DFT results

Hf-Zr-Nb compound HfZr<sub>6</sub>Nb (space group Amm2, orthorhombic); r²SCAN; elastic stiffness C11 148 GPa; elastic stiffness C12 100 GPa; elastic stiffness C13 66.9 GPa; elastic stiffness C22 119 GPa; elastic stiffness C23 86.4 GPa; elastic stiffness C33 149 GPa
FeBaSeO6 (space group P312); GGA-PBEsol; formation energy from the elements -1.55 eV per atom
Ag<sub>2</sub>SbF<sub>8</sub> (space group C2/m, monoclinic); r²SCAN+rVV10 (remark: has imaginary modes; may be too low, without LO-TO splitting); phonon cut-off frequency ν<sub>max</sub> 663 cm-1
ZnWO<sub>3</sub>F<sub>2</sub> (space group Cmcm, orthorhombic), antisite oxygen on the fluorine sublattice, growth conditions most conducive to defect formation; r²SCAN with HSE06 band edges; ΔH<sub>f</sub> (E<sub>F</sub> = E<sub>VBM</sub> + E<sub>g</sub>/2) 1.26 eV
ytterbium ruthenium phosphide (YbRu<sub>2</sub>P<sub>2</sub>) (space group I4/mmm, tetragonal); r²SCAN; DOS at the Fermi level (SOC included) 0.75 per eV per atom
Mg3ZnTe4 (space group P-43m); HSEsol (remark: without LO-TO splitting); top zone-centre optical mode 279 cm-1
GeSb<sub>2</sub>Te<sub>4</sub> (GST124) (space group R3m, rhombohedral); GW (G₀W₀@HSE06); calculated minimum direct band gap 0.48 eV; Z<sub>VBM</sub> 0.77; quasiparticle weight at the conduction band minimum 0.77
Ge<sub>2</sub>SiS<sub>4</sub> (space group P2<sub>1</sub>/c, monoclinic); r²SCAN+rVV10; density-of-states mass of conduction electrons 2.2 m_e; effective density of states for electrons at room temperature 8e+19 cm^-3; energy separation to the next conduction band 0.00 eV; effective mass (holes) 2.0 m_e; valence band DOS mass 4.1 m_e; N<sub>V</sub> (300 K) 2.1e+20 cm^-3
FeCoNi2 (space group P4/mmm), +2% biaxial strain in the (001) plane; HSE06 (remark: without LO-TO splitting); top zone-centre optical mode 292 cm-1
Ca-Ir-Cu compound Ca<sub>2</sub>IrCu (space group Amm2, orthorhombic); r²SCAN; unscreened plasma frequency 2.14 eV; rms electron group velocity at E<sub>F</sub> 3.25 ×10⁵ m/s; interconnect figure of merit ρλ 39.1 ×10⁻¹⁶ Ω m²; lowest free-carrier plasma energy 1.78 eV; ω<sub>p</sub>,max 2.44 eV; ρλ product along the best axis 26.3 ×10⁻¹⁶ Ω m²
Ba<sub>2</sub>InO<sub>3</sub>Cl (space group P4/nmm, tetragonal); r²SCAN+rVV10; B<sub>0</sub> 78 GPa
ZrTiS<sub>3</sub>Se (space group Cm, monoclinic); r²SCAN+D3(BJ); density 4.015 g/cm^3; mean nearest-neighbour (NN) spacing 2.478 Å; lattice constant a 24.26 Å; cell length b 3.575 Å; c-axis length 6.190 Å; interaxial angle β in the conventional cell 104.5 degrees
SrMg5P4 (space group P-3m1); HSE06; high-frequency dielectric constant ε<sub>∞</sub> 7.34; real part of the refractive index 2.71; n<sub>max</sub> − n<sub>min</sub> 0.068; electronic zero-frequency reflectivity R(0) 0.212; electronic polarizability volume 34.5 Å³ per formula unit
CuMn<sub>2</sub>(AsO<sub>4</sub>)<sub>2</sub> (space group P-1, triclinic); r²SCAN+U; nearest-neighbour As–O distance 1.67 Å; nearest-neighbour Cu–O distance 1.92 Å; nearest-neighbour Mn–O distance 2.07 Å
Li<sub>2</sub>Ba<sub>2</sub>SrCaSi<sub>2</sub>N<sub>6</sub> (space group C2/c, monoclinic); r²SCAN+U ΔSCF, scaled to measurement; estimated lowest 4f→5d absorption energy of Ce³⁺ 1.49 eV
Al7P4SbAs2 (space group P1); r²SCAN; formation energy from the elements -0.62 eV per atom